{"formula": "BiInS", "sg": "C2/m", "case": "electrons", "xc": "HSE06+SOC", "Seebeck coefficient at 900 K and a carrier concentration of 1e+18 cm⁻³ [μV K⁻¹]": -66, "Seebeck coefficient at 900 K and a carrier concentration of 1e+19 cm⁻³ [μV K⁻¹]": -223, "Seebeck coefficient at 900 K and a carrier concentration of 1e+20 cm⁻³ [μV K⁻¹]": -125}
{"formula": "BaSrNb4O12", "sg": "P4/mmm", "case": "holes", "xc": "r2SCAN+SOC", "Seebeck coefficient at 900 K and a carrier concentration of 1e+18 cm⁻³ [μV K⁻¹]": 848, "Seebeck coefficient at 900 K and a carrier concentration of 1e+19 cm⁻³ [μV K⁻¹]": 650, "Seebeck coefficient at 900 K and a carrier concentration of 1e+20 cm⁻³ [μV K⁻¹]": 451, "Seebeck coefficient at 900 K and a carrier concentration of 1e+21 cm⁻³ [μV K⁻¹]": 252}
{"formula": "orthorhombic BaSiN2", "sg": "Cmce, No. 64", "case": "holes", "xc": "r2SCAN+SOC", "Seebeck coefficient at 900 K and a carrier concentration of 1e+18 cm⁻³ [μV K⁻¹]": 751, "Seebeck coefficient at 900 K and a carrier concentration of 1e+19 cm⁻³ [μV K⁻¹]": 553, "Seebeck coefficient at 900 K and a carrier concentration of 1e+20 cm⁻³ [μV K⁻¹]": 357, "Seebeck coefficient at 900 K and a carrier concentration of 1e+21 cm⁻³ [μV K⁻¹]": 178}
{"formula": "Zr2Ni2AlBi", "sg": "I-42d", "case": "holes", "xc": "r2SCAN+SOC", "remark": "The undoped crystal's own electrons and holes change the coefficient by 10 μV/K or more up to 10¹⁹ per cm³ at 600 K and up to 10²⁰ at 900 K, and the second set's often at heavier doping and lower temperature too. Those values, of which some even have their sign reversed, hang on the gap, and on giving electrons and holes the same relaxation time. HSE06 gives these bands a gap of 0.68 eV", "Seebeck coefficient at 900 K and a carrier concentration of 1e+18 cm⁻³ [μV K⁻¹]": -301, "Seebeck coefficient at 900 K and a carrier concentration of 1e+19 cm⁻³ [μV K⁻¹]": -157, "Seebeck coefficient at 900 K and a carrier concentration of 1e+20 cm⁻³ [μV K⁻¹]": 383, "Seebeck coefficient at 900 K and a carrier concentration of 1e+21 cm⁻³ [μV K⁻¹]": 242}
{"formula": "monoclinic Lu2Si2O7", "sg": "C2/m, No. 12", "case": "CB electrons", "xc": "r2SCAN+SOC", "Seebeck coefficient at 900 K and a carrier concentration of 1e+18 cm⁻³ [μV K⁻¹]": -544, "Seebeck coefficient at 900 K and a carrier concentration of 1e+19 cm⁻³ [μV K⁻¹]": -348, "Seebeck coefficient at 900 K and a carrier concentration of 1e+20 cm⁻³ [μV K⁻¹]": -164}
{"formula": "trigonal Sn2Sb2Te5", "sg": "P-3m1, No. 164", "case": "CB electrons", "xc": "r2SCAN+SOC", "remark": "The undoped crystal's own electrons and holes change the coefficient by 10 μV/K or more up to 10¹⁸ per cm³ at 300 K, up to 10¹⁹ at 600 K and up to 10²⁰ at 900 K, and the second set's often at heavier doping and lower temperature too. Those values, of which some even have their sign reversed, hang on the gap, and on giving electrons and holes the same relaxation time. r2SCAN usually makes a gap too narrow. HSE06 gives these bands a gap of 0.15 eV", "Seebeck coefficient at 900 K and a carrier concentration of 1e+18 cm⁻³ [μV K⁻¹]": 126}
{"formula": "orthorhombic CaZnO2 (calcium zinc oxide)", "sg": "Pnma, No. 62", "case": "CB electrons", "xc": "r2SCAN+SOC", "Seebeck coefficient at 900 K and a carrier concentration of 1e+18 cm⁻³ [μV K⁻¹]": -510, "Seebeck coefficient at 900 K and a carrier concentration of 1e+19 cm⁻³ [μV K⁻¹]": -314, "Seebeck coefficient at 900 K and a carrier concentration of 1e+20 cm⁻³ [μV K⁻¹]": -138}
{"formula": "tetragonal AgBi4F13 (silver bismuth fluoride)", "sg": "I-4, No. 82", "case": "holes", "xc": "r2SCAN+SOC", "remark": "The holes are so heavy that they may hop rather than move in bands, which the calculation assumes", "Seebeck coefficient at 900 K and a carrier concentration of 1e+18 cm⁻³ [μV K⁻¹]": 821, "Seebeck coefficient at 900 K and a carrier concentration of 1e+19 cm⁻³ [μV K⁻¹]": 622, "Seebeck coefficient at 900 K and a carrier concentration of 1e+20 cm⁻³ [μV K⁻¹]": 423, "Seebeck coefficient at 900 K and a carrier concentration of 1e+21 cm⁻³ [μV K⁻¹]": 220}
{"formula": "monoclinic PdGeO4", "sg": "C2/m, No. 12", "case": "CB electrons", "xc": "HSE06+SOC", "Seebeck coefficient at 900 K and a carrier concentration of 1e+18 cm⁻³ [μV K⁻¹]": -740, "Seebeck coefficient at 900 K and a carrier concentration of 1e+19 cm⁻³ [μV K⁻¹]": -542, "Seebeck coefficient at 900 K and a carrier concentration of 1e+20 cm⁻³ [μV K⁻¹]": -346, "Seebeck coefficient at 900 K and a carrier concentration of 1e+21 cm⁻³ [μV K⁻¹]": -172}
{"formula": "hexagonal intermetallic PrAuSn", "sg": "P63mc, No. 186", "case": "CB electrons", "xc": "HSE06", "Seebeck coefficient at 900 K and a carrier concentration of 1e+18 cm⁻³ [μV K⁻¹]": -16, "Seebeck coefficient at 900 K and a carrier concentration of 1e+19 cm⁻³ [μV K⁻¹]": -17, "Seebeck coefficient at 900 K and a carrier concentration of 1e+20 cm⁻³ [μV K⁻¹]": -26, "Seebeck coefficient at 900 K and a carrier concentration of 1e+21 cm⁻³ [μV K⁻¹]": -64}
{"formula": "rhombohedral Ba4Ta2WO12 (barium tantalum tungsten oxide)", "sg": "R3m, No. 160", "case": "holes", "xc": "r2SCAN+SOC", "remark": "The holes are so heavy that they may hop rather than move in bands, which the calculation assumes", "Seebeck coefficient at 900 K and a carrier concentration of 1e+18 cm⁻³ [μV K⁻¹]": 856, "Seebeck coefficient at 900 K and a carrier concentration of 1e+19 cm⁻³ [μV K⁻¹]": 658, "Seebeck coefficient at 900 K and a carrier concentration of 1e+20 cm⁻³ [μV K⁻¹]": 459, "Seebeck coefficient at 900 K and a carrier concentration of 1e+21 cm⁻³ [μV K⁻¹]": 259}
{"formula": "CuH10C10P2O2I", "sg": "C2", "case": "holes", "xc": "HSE06+SOC", "Seebeck coefficient at 900 K and a carrier concentration of 1e+18 cm⁻³ [μV K⁻¹]": 676, "Seebeck coefficient at 900 K and a carrier concentration of 1e+19 cm⁻³ [μV K⁻¹]": 477, "Seebeck coefficient at 900 K and a carrier concentration of 1e+20 cm⁻³ [μV K⁻¹]": 276, "Seebeck coefficient at 900 K and a carrier concentration of 1e+21 cm⁻³ [μV K⁻¹]": 60}
{"formula": "monoclinic Cu2CdGeTe2Se2", "sg": "C2, No. 5", "case": "holes", "xc": "HSE06+SOC", "Seebeck coefficient at 900 K and a carrier concentration of 1e+18 cm⁻³ [μV K⁻¹]": 347, "Seebeck coefficient at 900 K and a carrier concentration of 1e+19 cm⁻³ [μV K⁻¹]": 419, "Seebeck coefficient at 900 K and a carrier concentration of 1e+20 cm⁻³ [μV K⁻¹]": 241, "Seebeck coefficient at 900 K and a carrier concentration of 1e+21 cm⁻³ [μV K⁻¹]": 111}
{"formula": "trigonal YInTeO6", "sg": "P-31c, No. 163", "case": "holes", "xc": "HSE06+SOC", "remark": "The holes are so heavy that they may hop rather than move in bands, which the calculation assumes", "Seebeck coefficient at 900 K and a carrier concentration of 1e+18 cm⁻³ [μV K⁻¹]": 921, "Seebeck coefficient at 900 K and a carrier concentration of 1e+19 cm⁻³ [μV K⁻¹]": 722, "Seebeck coefficient at 900 K and a carrier concentration of 1e+20 cm⁻³ [μV K⁻¹]": 524, "Seebeck coefficient at 900 K and a carrier concentration of 1e+21 cm⁻³ [μV K⁻¹]": 326}
{"formula": "monoclinic Sr2Pt3O8 (strontium platinum oxide)", "sg": "C2/m, No. 12", "case": "holes", "xc": "HSE06+SOC", "Seebeck coefficient at 900 K and a carrier concentration of 1e+18 cm⁻³ [μV K⁻¹]": 777, "Seebeck coefficient at 900 K and a carrier concentration of 1e+19 cm⁻³ [μV K⁻¹]": 578, "Seebeck coefficient at 900 K and a carrier concentration of 1e+20 cm⁻³ [μV K⁻¹]": 380, "Seebeck coefficient at 900 K and a carrier concentration of 1e+21 cm⁻³ [μV K⁻¹]": 182}
{"formula": "triclinic CaP3 (calcium phosphide)", "sg": "P-1, No. 2", "case": "holes", "xc": "HSE06+SOC", "Seebeck coefficient at 900 K and a carrier concentration of 1e+18 cm⁻³ [μV K⁻¹]": -30, "Seebeck coefficient at 900 K and a carrier concentration of 1e+19 cm⁻³ [μV K⁻¹]": 234, "Seebeck coefficient at 900 K and a carrier concentration of 1e+20 cm⁻³ [μV K⁻¹]": 219, "Seebeck coefficient at 900 K and a carrier concentration of 1e+21 cm⁻³ [μV K⁻¹]": 80}